rhombohedral Y₁₇Zr₂₀N₄₀ (space group R3m, rhombohedral) was studied in r2SCAN meta-GGA, where its energy of formation equals -1.90 eV/atom.
La12Ni6Sn (space group Im-3) was studied in r2SCAN meta-GGA, where its quadrupole coupling size (Ni) equals 27.4 MHz, its highest NQR line (Ni) equals 14.2 MHz and its field gradient Vzz (Sn) equals 0.00 ×10²¹ V/m².
Mg5PdAu2In2 (space group P4/mbm) was studied in r2SCAN meta-GGA, where its states at the Fermi level per eV per atom of its element (Pd 4d) equals 0.099, its states at the Fermi level per eV per atom of its element (Au 5d) equals 0.042, its states at the Fermi level per eV per atom of its element (In 5s) equals 0.078 and its states at the Fermi level per eV per atom of its element (In 5p) equals 0.48.
Within r²SCANh, orthorhombic Li₂CuSnBS₅ (space group C222₁, orthorhombic) is found to have a volume of 18.3 Å³/atom.